With Eliashberg theory (on r2SCAN's linear response, with PBEsol's spin-orbit correction), we obtain for rhombohedral AgSnSe₂ (R-3m) an electronic heat capacity coefficient calculated with r2SCAN, after any correction for spin-orbit interaction of 3.55 mJ/(mol K²), a superconducting transition temperature from anisotropic Eliashberg theory in r2SCAN, including any correction for spin-orbit coupling of 1.4 K, a λ_e-ph of 0.557, a superconducting critical temperature T_c (isotropic Migdal–Eliashberg, r2SCAN, with any spin–orbit coupling correction) of 1.3 K, a r2SCAN London penetration depth λ_L in the clean limit, including any SOC correction of 51 nm and an intrinsic coherence length ξ_0 (r²SCAN, SOC-corrected where applicable) of 620 nm. Calculations on tetragonal YThN₂ (P4/mmm) with Eliashberg theory (on r2SCAN's linear response, with PBEsol's spin-orbit correction) yield an electronic heat capacity coefficient calculated with r2SCAN, after any correction for spin-orbit interaction of 3.31 mJ/(mol K²), a superconducting transition temperature from anisotropic Eliashberg theory in r2SCAN, including any correction for spin-orbit coupling of 0.3 K, a λ_e-ph of 0.36, a superconducting T_c within the isotropic approximation to Eliashberg theory of 0.2 K, a r2SCAN London penetration depth λ_L in the clean limit, including any SOC correction of 42 nm and an intrinsic coherence length ξ_0 (r²SCAN, SOC-corrected where applicable) of 3525 nm. Calculations on tetragonal Y₄Se₃S (P4/mmm) (spin-orbit: if heavy) with r2SCAN with the coupling to phonons yield an electronic heat capacity coefficient calculated with r2SCAN, after any correction for spin-orbit interaction of 17.60 mJ/(mol K²).